Simulation summary

C3H5NO2 (P-1) was studied in rVV10, where its conventional cell volume equals 184.2 Å³ and its number of atoms in the cell equals 22.
TaCaGe (P4/nmm) was studied in DFT-PBEsol, where its volume of the unit cell (6 atoms) equals 128.3 Å³ and its volume per atom equals 21.39 Å³.